Calculated properties

Within DFT (PBEsol), Nb5Mo3 intermetallic (No. 123) (remark: doubtful: it relaxed to a cell whose proportions differ from the given one's by over 8%) is found to have a volume of the unit cell of 132.8 Å³ and a number of formula units Z of 1.
Within r²SCAN+U, BaLaAlTiO6 (No. 216) is found to have a unit cell volume (40 atoms) of 473.2 Å³.